DFT results

Y3Au2Si4 (C2/m, no. 12) by r²SCAN → real part of the dielectric constant at a wavelength of 633 nm 3.8, dielectric loss factor ε″ at 633 nm wavelength 18
(10-10)-oriented BaZnSn surface (P6_3/mmc, no. 194), outermost layer Zn (out of ZnSn), subsurface Sn (out of ZnSn) and 2 Ba by r²SCAN → γ_surf 0.7 J/m^2
BaFeF4 (Cmc2_1, no. 36), start: r²SCAN by spin-polarised G0W0 from r²SCAN (with r²SCAN+U's spin-orbit coupling added) → r2SCAN+G0W0 band gap with SOC 5.23 eV, CBM spin splitting (G0W0+SOC, r²SCAN starting point) 0.00 eV, energy of the lowest unoccupied d level above the conduction band minimum (G0W0 on r2SCAN, with SOC) 0.08 eV
HfZrMnCo (P4mm) by r²SCAN + spin-orbit coupling → anisotropy constant K 2.30 MJ/m³, magnetic anisotropy energy (MAE) 0.49 meV per magnetic atom
YTaO4(001) grown on AlP(110) by r²SCAN+rVV10 with HSE06 band edges → valence band lineup (YTaO4 measured from AlP) -3.65 eV, conduction band lineup (YTaO4 measured from AlP) -0.283 eV
TaCuNiPd (P2_1/m, no. 11), 1 + 1 superlattice by r²SCAN → formation energy -0.2 eV/atom
manganese(II) phosphate (P2_1/c, no. 14) by r²SCAN+U → rigidity modulus 36.4 GPa, Young's modulus 96.2 GPa, Poisson's ratio 0.32, ρ_calc 3.75 g/cm³, incompressibility K 88.8 GPa, elastic anisotropy index Aᵁ 0.72 [measured: Mn3(PO4)2 (phase not stated): density = 3.798 g/cm³ (X-ray cell)]
cesium hydrogen selenate (P2_1/c, no. 14) by r²SCAN → pressure derivative of the band gap 71.7 meV/GPa, theoretical volumetric deformation potential of the energy gap -1.11 eV, theoretical hydrostatic deformation potential of the lowest direct gap (dE/d ln V) -1.14 eV, incompressibility K 15.5 GPa
TaS3 (C2/m), (20-1) surface, ending in S over S and Ta by r²SCAN+rVV10 → direction-averaged surface stress (tensile positive) 0.5 N/m
Sr3Fe2O5 (Immm, no. 71) by r²SCAN → ρ_calc 5.22 g/cm³, E_hull (compound itself excluded from the hull) 50 meV/atom, atomization energy per atom 5.29 eV/atom
Y4C7 (P2_1/c, no. 14) by r²SCAN + spin-orbit coupling (remark: The undoped crystal's own electrons and holes change the coefficient by 10 μV/K or more up to 10¹⁹ per cm³ at 900 K, and the second set's often at heavier doping and lower temperature too. Those values hang on the gap, and on giving electrons and holes the same relaxation time. r2SCAN usually makes a gap too narrow. HSE06 gives these bands a gap of 1.19 eV) → intrinsic Seebeck coefficient along the direction of highest electrical conductivity at 600 K -236 uV/K, intrinsic Seebeck coefficient along the direction of highest electrical conductivity at 900 K -175 uV/K, S (undoped, second-best conducting axis, 600 K) 307 uV/K, S (undoped, second-best conducting axis, 900 K) 93 uV/K, intrinsic thermopower along the third most conductive direction at 600 K 67 uV/K
Rb2CuP (Cmcm, no. 63) by r²SCAN+rVV10 → formation energy -0.4 eV/atom
TiMo4Cr (C2/m) by r²SCAN → rigidity modulus 94.8 GPa, Young's modulus 247 GPa, Poisson's ratio 0.30, ρ_calc 8.92 g/cm³, incompressibility K 206 GPa, elastic anisotropy index Aᵁ 0.41
SrIn2F6 (C2/c, no. 15) by r²SCAN (remark: elastically unstable) → second-order elastic constant C46 -0.2 GPa
BaZn2Sn (R-3m, no. 166) by WC → formation energy -0.3 eV/atom
ordered GeTe0.2Se0.8 (C2/m, no. 12) by r²SCAN → second-order elastic constant C46 -18.7 GPa